First-principles data

CaAuAs (P6$_3$mc) by vdW-DF2 => average volume per atom 24.8 Å3/atom